DFT results

Hf$_{2}$CN (#166)
functional: DFT (r2SCAN)
phonon contribution to the basal-plane electrical resistivity at 300 K: 10.73 μΩ cm
c-axis electron-phonon resistivity at 300 K: 11.84 μΩ cm
electron-phonon interaction constant lambda: 0.464
average distance an electron travels between collisions at 300 K: 9.743 nm

ZnGeN2 (R-3m), -3.6% biaxial strain in the (0001) plane
functional: DFT-PBEsol
theoretical direct gap E$_{g}$,dir: 1.247 eV
measured: unstrained ZnGeN2 (Pna21): band gap = 3.2 eV

KAs$_{4}$O$_{6}$Br (#191)
functional: HSE06@PBE
theoretical direct gap E$_{g}$,dir: 4.489 eV

ordered In$_{0.5}$Ga$_{0.5}$N (#166)
functional: DFT-PBEsol
average volume per atom: 10.9 Å3/atom

K2PtBr4 (P4/mmm)
functional: hybrid DFT (HSE06)
theoretical direct band gap: 2.79 eV

tantalum iridium boride (Ta$_{3}$IrB$_{6}$) (#11), without spin polarization
functional: DFT-PBE
heat of formation: -0.54 eV per atom

hexagonal Fe$_{2}$P, Ni atom occupying a Fe lattice site (Ni$_{Fe}$) (15-fold site), 5.56% Ni doping
functional: DFT-PBEsol
lattice parameter along the a axis: 5.718 Å
lattice parameter c: 3.400 Å
⟨d⟩ from the doped site to its 15 NNs: 2.659 Å
relative variation of the volume per atom: -0.073 %

lanthanum nickel tin oxide (La$_{2}$NiSnO$_{6}$) (#14)
functional: DFT-PBE
shortest center-to-vertex distance in the O coordination polyhedron: 2.091 Å
first-shell O bond distance (max.): 2.121 Å

RbBe3O2N (Amm2)
functional: hybrid DFT (HSE06)
theoretical band gap E$_{g}$: 2.43 eV

IrSiO4 (P-421m)
functional: DFT-PBE
magnetic moment per atom: 0.00 Bohr magnetons per atom

Ra$_{2}$PbBi$_{2}$ intermetallic (#71)
functional: DFT-PBEsol
logarithmically averaged phonon energy ħω_log: 5.2 meV
intrinsic London penetration depth: 87 nm
clean-limit coherence length: 132 nm
relative width of the superconducting gap distribution on the Fermi surface: 38 %
λ × mean-squared phonon energy: 32 meV²

barium tin telluride (BaSn$_{4}$Te$_{5}$) (#139), temperature: 300
functional: PET-OMAD, anharmonic (SCPH), static frequency at 300 K (on a structure that the potential relaxed and DFT didn't)
static frequency of the lowest-lying zone-centre optic mode at 300 K by SCPH with a machine-learning interatomic potential: 8 cm-1

Cs$_{3}$GdI$_{2}$Cl$_{4}$ (#15)
functional: DFT-PBE
density ρ: 3.20 g/cm³
decomposition energy (negative if stable): 16 meV/atom
atomisation energy per atom: 3.41 eV per atom

thortveitite-type Ni$_{2}$As$_{2}$O$_{7}$
functional: DFT (r2SCAN)
maximum local magnetic moment: 1.68 Bohr magnetons
μ$_{0M}$: 0.00 T
energy of the lowest non-ferromagnetic order relative to the ferromagnetic state: -23 meV per magnetic atom

Al$_{4}$N$_{3}$As (#160)
functional: SCAN
remark: doubtful: it includes the strain energy of another functional's geometry
heat of formation: -1.11 eV per atom

barium beryllium silicide (BaBeSi) (#194), compare: mixture
functional: DFT (LDA)
LDA equilibrium volume: 22.63 Å3/atom
E$_{f}$ (LDA): -0.195 eV per atom

GeSi2 (Cm), -0.8% uniaxial strain along [010]
functional: PET-OMat-S (machine-learned potential)
ΔE vs. the undeformed cell: 0.557 meV/atom
uniaxial stress σ (positive in tension): -0.964 GPa

YbAu$_{2}$ intermetallic (#139)
functional: DFT (r2SCAN)
heat of formation: -0.82 eV per atom

ZrTc$_{2}$ intermetallic (#227)
functional: PBEsol, harmonic
minimum PBEsol ω$_{opt}$ at Γ (< 0 if imaginary): 138 cm-1
ω$_{max}$(Γ) (PBEsol, no NAC): 305 cm-1
min ω$_{ph}$(q) over cell-doubling q (PBEsol, < 0 if imaginary): 72 cm-1
GGA-PBEsol frequency of the leading phonon instability (negative, 0 if absent): 0 cm-1
PBEsol highest phonon frequency ω$_{max}$: 305 cm-1
mean vibrational frequency calculated with the PBEsol functional: 152 cm-1

PtPo2I6 (P-1)
functional: r²SCAN+rVV10
average volume per atom: 39.7 Å3/atom

La2ZnGaI (P-6m2)
functional: DFT (r2SCAN)
density ρ: 6.31 g/cm³
decomposition energy (negative if stable): -14 meV/atom
atomisation energy per atom: 3.64 eV per atom
D(E$_{F}$): 0.81 per eV per atom

Sr2Sb2O2Se3 (C2/m)
functional: DFT-PBE
density ρ: 5.17 g/cm³
decomposition energy (negative if stable): -28 meV/atom
atomisation energy per atom: 4.04 eV per atom

LuCuTeSe (P3m1)
functional: hybrid DFT (HSE06)
theoretical band gap E$_{g}$: 1.61 eV

zirconium tantalum silicide (ZrTaSi) (#46)
functional: DFT-PBEsol
wavenumber of the lowest-lying optical phonon at the Brillouin zone centre (negative if imaginary): 107.6 cm-1
electron-phonon interaction constant lambda: 0.361
average distance an electron travels between collisions at 300 K: 5.760 nm

Y2C (R-3m), +3% biaxial strain in the (0001) plane
functional: DFT-PBEsol
resistivity–mean free path product in the basal plane: 15.02 10⁻¹⁶ Ω m²
ρλ figure of merit for c-axis transport: 40.06 10⁻¹⁶ Ω m²
ΔE vs. the undeformed cell: 22.97 meV/atom
mean in-plane stress (negative in compression): 5.138 GPa

Fe$_{2}$CoPt intermetallic (#71), (010) slab, 8.5 Å thick film
functional: DFT-PBE
magnetic moment per atom: 1.99 Bohr magnetons per atom

Ba6PdPt (P312)
functional: DFT (r2SCAN)
average volume per atom: 52.3 Å3/atom

scandium yttrium gallium nitride (ScYGaN$_{3}$) (#156)
functional: DFT-PBEsol
wavenumber of the lowest-lying optical phonon at the Brillouin zone centre (negative if imaginary): 94.24 cm-1
average electronic part of the relative permittivity: 9.759
long-wavelength refractive index n$_{∞}$ averaged over polarisation directions: 3.124

Ba$_{3}$SnSe$_{3}$S (#160)
functional: DFT (r2SCAN)
magnetic moment per atom: 0.00 Bohr magnetons per atom

calcium nitride (Ca$_{3}$N$_{2}$) (#60)
functional: DFT (r2SCAN)
heat of formation: -0.92 eV per atom
measured: Ca3N2 (Ia-3): formation enthalpy = -430 kJ/mol

BaLaCuS3 (Cmcm)
functional: r²SCAN+rVV10
density ρ: 4.87 g/cm³
decomposition energy (negative if stable): 19 meV/atom
atomisation energy per atom: 5.30 eV per atom

Mn$_{4}$Fe$_{5}$Co intermetallic (#99)
functional: DFT (r2SCAN)
density ρ: 7.36 g/cm³
D(E$_{F}$): 0.61 per eV per atom